Q: What does r²SCAN give for monoclinic YTa3N6 (P21/m)?
A: The unit cell volume (20 atoms) is 227.0 Å³ and the volume per atom is 11.35 Å³.

Task: estimate the rev-vdW-DF2 result for monoclinic PdP6H12O4 (C2/m).
Answer: unit cell volume (Z = 2) 604.5 Å³

Task: estimate the vdW-DF-C09 result for tetragonal Ti2Ir2Co2ZnGa (P-4m2).
Answer: unit cell volume (8 atoms) 104.9 Å³

Q: What does r²SCAN give for tetragonal EuMgPb2 (P4/mmm)?
A: The unit cell volume is 111.9 Å³ and the number of formula units Z is 1.

Task: estimate the HSE result for rhombohedral Mg2Pt3As (R-3m).
Answer: unit cell volume (hexagonal axes, Z = 3) 300.0 Å³

Task: estimate the GGA-PBEsol result for Cd3Hg3S4Se2 (P3m1).
Answer: unit cell volume (Z = 1) 313.9 Å³

Task: estimate the PET-OMat-S (machine-learned potential) result for tetragonal Mo2IrCo (P4/mmm).
Answer: unit cell volume (4 atoms) 56.00 Å³ and volume per atom 14.00 Å³

Q: What does N12 give for hexagonal Ba5Ga5Sn (P-6m2)?
A: The unit cell volume is 330.4 Å³ and the number of atoms in the cell is 11.